First-principles data

SOGGA11 gives Ga3Al2P4As (space group R3m) a conventional cell volume (hexagonal axes) of 625.4 Å³ and a number of atoms in the cell of 30. r²SCAN+rVV10 gives ZrWS2Te2 (space group P3m1) a volume of the unit cell of 143.5 Å³ and a number of formula units Z of 1. revPBE+SOC predicts that SnPbGe2 (space group R3m) has a unit-cell volume (hexagonal axes, Z = 3) of 392.7 Å³. rev-vdW-DF2 predicts that TaSnS3Se (space group Pm) has a unit cell volume (6 atoms) of 138.2 Å³. PET-OMat-S (machine-learned potential) predicts that TaNbN2 (space group Cm) has a conventional cell volume of 176.5 Å³ and a number of formula units Z of 4. r2SCAN gives MgTi2VN4 (space group P2/c) a cell volume of 152.2 Å³ and a number of formula units Z of 2. r2SCAN predicts that MgMnPt2 (space group P4/mmm) has a cell volume V of 60.56 Å³, a number of formula units Z of 1 and a volume per atom of 15.14 Å³. PBE+U gives Gd2RuNi2B6 (space group Cmmm) a cell volume of 244.9 Å³, a number of formula units Z of 2 and a volume per atom of 11.13 Å³. r2SCAN gives La2OTe2 (space group Ibam) a volume of the conventional unit cell (Z = 4) of 569.9 Å³ and a volume per atom of 28.49 Å³. PBE gives TmFe2C2 (space group Fddd) a volume of the conventional unit cell of 440.4 Å³ and a number of atoms in the cell of 40. PET-OMAD-S (machine-learned potential) gives purple plague (Al2Au) a unit cell volume of 216.5 Å³ and a number of formula units Z of 4. r2SCAN predicts that Ag2CuAsS4 (space group I-4) has a volume of the unit cell (Z = 2) of 335.7 Å³. r²SCAN+rVV10 predicts that ScBi3As4 (space group P3m1) has a unit cell volume (Z = 9) of 1863 Å³. mBEEF gives Hf3Au2 (space group I4/mmm) a cell volume V (10 atoms) of 193.1 Å³. r2SCAN predicts that InZr2SiN5 (space group Pbcn) has a conventional cell volume of 905.8 Å³ and a number of formula units Z of 8. PET-OMAD-S (machine-learned potential) predicts that In2PAs (space group Pm) has a unit cell volume of 321.4 Å³ and a number of formula units Z of 3. MACE-MPA-0 (machine-learned potential) gives Ge2C3 (space group Cm) a unit cell volume (20 atoms) of 222.8 Å³. r2SCAN predicts that Y2Ir2O7 (space group Fd-3m) has a cell volume (88 atoms) of 1051 Å³. HISS gives PbGe8Si3 (space group P3m1) a cell volume V of 274.8 Å³ and a number of formula units Z of 1. rev-vdW-DF2 gives LaAl (space group Cmcm) a cell volume (16 atoms) of 416.6 Å³. PBE gives RbKZn2F6 (space group Fm-3m) a unit cell volume of 577.0 Å³ and a number of atoms in the cell of 40. PET-OMAD-S (machine-learned potential) gives strontium trisulfide (space group Aea2) a conventional cell volume of 384.0 Å³, a number of atoms in the cell of 16 and a volume per atom of 24.00 Å³. r2SCAN gives Zr9Re4B (space group P63/mmc) a cell volume V of 541.5 Å³ and a number of formula units Z of 2. r2SCAN predicts that CaCuO2 (space group Cmmm) has a cell volume V (Z = 4) of 186.9 Å³.